Calculated properties

Ca₄Nb₂O₉ (calcium niobium oxide) (P2₁/c, monoclinic); r2SCAN; volume of the conventional unit cell: 765.0 Å³; number of atoms in the cell: 60
Ce2AuP3 (Pnma); r2SCAN; cell volume (24 atoms): 525.4 Å³
ZrSnP₂I₂ (Pm, monoclinic); PBE+D3(BJ); conventional cell volume: 165.1 Å³; number of atoms in the cell: 6; volume per atom: 27.52 Å³
Co₃GaAl₃ intermetallic (R3̄m, rhombohedral); r2SCAN; conventional cell volume (hexagonal axes, Z = 3): 269.2 Å³
hexagonal LaCl₃; PET-OMat-S (machine-learned potential); unit cell volume: 218.4 Å³; number of atoms in the cell: 8; volume per atom: 27.31 Å³
Eu₂PBr₂ (P3̄m1, trigonal); r2SCAN+rVV10; unit cell volume (5 atoms): 151.5 Å³
Ta3Ga (Pm-3n); r2SCAN; unit cell volume: 137.2 Å³; number of formula units Z: 2
NaHBrI (Pm, monoclinic); r2SCAN; unit cell volume (Z = 1): 126.0 Å³
triclinic Mn₄Al₁₁; r2SCAN; cell volume V (Z = 1): 213.3 Å³; volume per atom: 14.22 Å³
Ba₃Al₃SiGe₂H₃ (R3, rhombohedral); PET-OMAD-S (machine-learned potential); cell volume (hexagonal axes): 742.3 Å³; number of atoms in the cell: 36
NaCrTcO₄ (sodium chromium technetium oxide) (Cmc2₁, orthorhombic); r2SCAN+U; unit-cell volume (Z = 4): 290.6 Å³; volume per atom: 10.38 Å³
LuVO₃ perovskite; PBEsol; cell volume: 213.6 Å³; number of atoms in the cell: 20
CoCu2 (P-6m2); EAM (force field); volume of the conventional unit cell: 69.99 Å³; number of formula units Z: 2; volume per atom: 11.67 Å³
Cu₂GeTe₃ (Imm2, orthorhombic); r2SCAN; unit cell volume: 321.9 Å³; number of atoms in the cell: 12
LiZn₂GaS₄ (lithium zinc gallium sulfide) (I4̄2m, tetragonal); HSE06; cell volume V (Z = 2): 320.2 Å³
CaMg2 (P63/mmc); vdW-DF3-opt2; unit cell volume (12 atoms): 331.1 Å³
KNaPdS₂ (potassium sodium palladium sulfide) (Cmc2₁, orthorhombic); PET-OMat-S (machine-learned potential); cell volume V: 459.1 Å³; number of formula units Z: 4
PtTe2 (R-3m); r2SCAN+rVV10; volume of the unit cell (hexagonal axes, 9 atoms): 244.2 Å³; volume per atom: 27.13 Å³
KGaSe₂ (potassium gallium selenide) (C2/c, monoclinic); revTPSS; conventional cell volume: 1857 Å³; number of formula units Z: 16
ordered Mg₀.₆Zn₀.₄S (Immm, orthorhombic); PBEsol; cell volume V: 335.1 Å³; number of atoms in the cell: 20
GeSnSe₃Te (P3m1, trigonal); PBE+D3(BJ); unit cell volume: 151.3 Å³; number of formula units Z: 1
PdAs₂ (palladium arsenide) (Pnnm, orthorhombic); r2SCAN; conventional cell volume: 113.1 Å³; number of atoms in the cell: 6; volume per atom: 18.84 Å³
ZrSn₃Se₈ (zirconium tin selenide) (P2/m, monoclinic); r2SCAN+D3(BJ)-ATM; volume of the conventional unit cell: 319.7 Å³; number of atoms in the cell: 12
NaMn2AlO6 (C2/m); r2SCAN+rVV10; unit cell volume: 412.4 Å³; number of atoms in the cell: 40; volume per atom: 10.31 Å³